Simulation summary

With r2SCAN, we obtain for Ca6Se5 (C2/m, no. 12) a unit cell volume of 616.4 Å³ and a number of formula units Z of 2.

With r2SCAN, we obtain for CaPdGaGe (R3m, no. 160) a volume of the unit cell (hexagonal axes) of 251.2 Å³ and a number of formula units Z of 3.